Simulation summary

Task: estimate the r²SCAN result for the (311) surface plane of half-Heusler YAuSn [#216] (outermost layer a half-occupied layer of Au, subsurface Sn and, on the other side, outermost layer a half-occupied layer of Au, subsurface Y).
Answer: average surface energy of the two slab faces 1.42 J/m² and mean direction-averaged surface stress (tensile positive) 0.4 N/m

Q: What does r2SCAN+rVV10 give for Rb2Na2SeS [P4mm]?
A: The ⟨V_Bader⟩(Rb) is 30.3 Å3, the ⟨V_Bader⟩(Na) is 9.8 Å3, the ⟨V_Bader⟩(Se) is 48.0 Å3 and the ⟨V_Bader⟩(S) is 44.1 Å3.

Q: What does r²SCAN give for TiFeCoGa [F-43m]?
A: The hull distance is 43 meV per atom, the cohesion energy is 4.58 eV atom⁻¹ and the crystallographic density D_x is 8.09 g cm⁻³.

Q: What does HSEsol give for CdCN2 [R-3m]?
A: The ε_s is 11.5.

Task: estimate the r²SCAN result for SrPdGa2Ge [#63].
Answer: unscreened Drude plasma frequency ħω_p 4.51 eV, minimum Drude plasma frequency over polarization directions 4.42 eV, energy of the lowest plasmon mode 13.37 eV, plasmonic figure of merit −ε′/ε″ at 633 nm 0.06, solar absorptance of an opaque sample 43 % and daylight transmittance of a 10 nm film 27 %

Task: estimate the r²SCAN result for Ba2RhIrSn4 [#38].
Answer: imaginary part of the dielectric constant due to interband transitions at 3 eV 11 and imaginary part of the dielectric constant due to interband transitions at 5 eV 7.1

Task: estimate the r2SCAN+rVV10 with HSE06 band edges result for P42/mmc PtS(001) on Pn-3m Ag2O(100).
Answer: VBO (film relative to the substrate) 0.221 eV and CBO (film relative to the substrate) 0.757 eV

Q: What does r²SCAN give for CoPt [#63]?
A: The real permittivity ε′ at 633 nm is -11 and the optical dielectric constant (imaginary part, 633 nm) is 32.

Q: What does r2SCAN+rVV10 shifted to the HSE06 gap give for CsRbWS4 [P21/m]?
A: The direct optical absorption onset E_onset at 1 μm⁻¹ is 3.04 eV, the calculated absorption threshold measured from the band-gap energy is 0.04 eV, the direct optical absorption onset E_onset at 10 μm⁻¹ is 3.26 eV, the 589 nm absorption coefficient due to k-conserving transitions is 0.00 per μm and the theoretical maximum power conversion efficiency of a 0.5 μm thick solar cell from direct absorption is 4.0 %.

Q: What does HSE06 give for Nb6Ti7 [R-3m] (remark: doubtful: it relaxed to a cell whose proportions differ from the given one's by over 8%)?
A: The calculated electronic band gap is 0.00 eV.

Task: estimate the r²SCAN result for the (11-20) surface plane of Cd2ZnSe3 [#156] (6.3 Å film).
Answer: surface formation energy 0.38 J/m²

Task: estimate the PBEsol result for Hf3Ta2AlC2 [#8].
Answer: DOS near E_F (about ±0.4 eV) 0.570 states/eV per atom